Calculations on MnAlSi [I4mm] with r2SCAN + SOC (remark: The undoped crystal's own electrons and holes change the coefficient by 10 μV/K or more up to 10¹⁸ per cm³ at 600 K and up to 10¹⁹ at 900 K, and the second set's often at heavier doping and lower temperature too. Those values, of which some even have their sign reversed, hang on the gap, and on giving electrons and holes the same relaxation time. HSE06 gives these bands a gap of 2.00 eV) yield an a-axis Seebeck coefficient α_a (undoped, T = 600 K) of 190 uV/K, an a-axis Seebeck coefficient α_a (undoped, T = 900 K) of 84 uV/K, an undoped thermopower at 600 K with ∇T along c of -927 uV/K and an undoped thermopower at 900 K with ∇T along c of -624 uV/K.
Calculations on Cu2HgSe4Sn [Pmn21, orthorhombic] with r2SCAN + SOC (remark: The undoped crystal's own electrons and holes change the coefficient by 10 μV/K or more up to 10¹⁹ per cm³ at 300 K, up to 10²⁰ at 600 K and up to 10²⁰ at 900 K, and the second set's often at heavier doping and lower temperature too. Those values, of which some even have their sign reversed, hang on the gap, and on giving electrons and holes the same relaxation time. r2SCAN can close a real gap) yield an a-axis Seebeck coefficient α_a (undoped, T = 300 K) of -61 uV/K, an a-axis Seebeck coefficient α_a (undoped, T = 600 K) of -49 uV/K, an a-axis Seebeck coefficient α_a (undoped, T = 900 K) of -54 uV/K, an intrinsic Seebeck coefficient along the b axis at room temperature of -75 uV/K, an intrinsic Seebeck coefficient along the b axis at 600 K of -71 uV/K and an intrinsic Seebeck coefficient along the b axis at 900 K of -81 uV/K.
With r2SCAN + SOC, we obtain for AlCdCuS3 [Cm, monoclinic] (remark: The undoped crystal's own electrons and holes change the coefficient by 10 μV/K or more up to 10¹⁸ per cm³ at 900 K, and the second set's often at heavier doping and lower temperature too. Those values hang on the gap, and on giving electrons and holes the same relaxation time. r2SCAN usually makes a gap too narrow. HSE06 gives these bands a gap of 1.93 eV) an intrinsic Seebeck coefficient at 600 K of -572 uV/K and an intrinsic Seebeck coefficient at 900 K of -396 uV/K.
With HSE06 + SOC, we obtain for BaGaGeH [P3m1, trigonal] an a-axis Seebeck coefficient α_a (undoped, T = 600 K) of -284 uV/K, an a-axis Seebeck coefficient α_a (undoped, T = 900 K) of -227 uV/K, an undoped thermopower at 600 K with ∇T along c of -326 uV/K and an undoped thermopower at 900 K with ∇T along c of -257 uV/K.